Ta4VCr2N7 (C2/m) was studied in MACE-MPA-0 (machine-learned potential), where its volume of the unit cell (Z = 2) equals 277.2 Å³.